Calculated properties

- orthorhombic WNbBa2N5 (Cmc21, orthorhombic): r2SCAN meta-GGA bulk modulus K 90 GPa
- triclinic In2ZnMg3P2N8 (P1, triclinic): PET-OMat-S (machine-learned potential) bulk modulus K 142 GPa